r2SCAN gives the Mg-Pt-Cu compound Mg6Pt5Cu (space group P2/m) a first-neighbor distance r(Mg–Pt) of 2.70 Å and a first-neighbor distance r(Mg–Cu) of 2.74 Å.

PBEsol predicts that beta-MgMoO4 (+4.5% uniaxial strain along [100], other dimensions held) (remark: doubtful) has a CBM effective mass of 3.20 mₑ.